First-principles data

Crystal & Space group & System & Functional & Remark & Result \\
\hline
Mn$_2$CrTeS$_2$(130) & Ibam & - & r2SCAN & - & surface energy 0.58 J m-2 \\
orthorhombic Ni$_3$B(011) grown on cubic La$_2$Hf$_2$O$_7$(110) & - & - & r2SCAN+rVV10 & - & shortest interatomic distance across the interface 1.93 Å; interface dipole potential step ΔV 1.69 eV \\
Ba3Sc4O9 & R-3 & (01-12) surface & r2SCAN+rVV10 & - & surface IP 4.35 eV \\
GaAlTe$_3$ & Cc & hole-type charge carriers & HSE06 with spin–orbit coupling & - & peak thermoelectric power factor per relaxation time at room temperature for a thermopower magnitude of 100 μV/K or more 4.0 ×10¹⁰ W/(m K² s) \\
Ti$_2$NbMoSe$_8$ & Cm & ε$_{biax}$ = +1.5% in the (100) plane & HSE06 & - & theoretical E$_g$ 0.00 eV \\
AgCuCdSiSe$_4$ & I-4 & - & HSE06 & - & theoretical direct band gap 1.41 eV; theoretical energy gap including spin-orbit interaction 1.34 eV \\
Dy3ScAlS7 & P6_3, hexagonal & non-spin-polarized & r2SCAN+rVV10 & - & mean atomic volume 23.4 Å^3/atom \\
In$_2$Bi & Cmcm & - & r2SCAN+rVV10 & - & orbital-resolved DOS at E$_F$ for In 5s (eV⁻¹ per In atom) 0.084; orbital-resolved DOS at E$_F$ for In 5p (eV⁻¹ per In atom) 0.34; orbital-resolved DOS at E$_F$ for Bi 6s (eV⁻¹ per Bi atom) 0.034; orbital-resolved DOS at E$_F$ for Bi 6p (eV⁻¹ per Bi atom) 0.42 \\
cubic TiRu(100) grown on rhombohedral KPrTe$_2$(10-14) & - & - & r2SCAN+rVV10 & - & shortest interatomic distance across the interface 2.59 Å; interface dipole potential step ΔV 0.37 eV \\
amorphous Al$_{23.5}$La$_{9.8}$Mg$_{9.4}$O$_{53.3}$N$_4$ & - & - & r2SCAN+rVV10 & a learned potential made the glass; this method failed its lab check; its conductivities tend to be low & κ$_{AF}$(300 K) 0.992 W m⁻¹ K⁻¹; D$_{th}$ at room temperature 0.433 mm²/s \\
Gd$_7$HfV$_7$SiO$_{32}$ & Cm & - & HSE06 & the magnetic order is undecided & largest atomic magnetic moment 6.89 Bohr magnetons; magnetization 0.13 T; energy gain of the FM state over the most stable alternative spin configuration -1 meV per magnetic atom \\
tetragonal Sr$_4$P$_2$O(001) on cubic BaSe(100), fit 2 & - & - & r2SCAN+rVV10 with HSE06 band edges & - & valence band offset ΔE$_v$ (positive if lower in BaSe) 1.44 eV; conduction band offset ΔE$_c$ (positive if lower in BaSe) 0.681 eV \\